Calculated properties

With r2SCAN+rVV10, we obtain for CsKSn2I6 in R3 a unit-cell volume (hexagonal axes) of 1362 Å³, a number of formula units Z of 3 and a volume per atom of 45.41 Å³.
Calculations on K3ZnHg2Sb3 in R32 with revPBE+D3(BJ) yield a unit-cell volume (hexagonal axes) of 893.5 Å³ and a number of formula units Z of 3.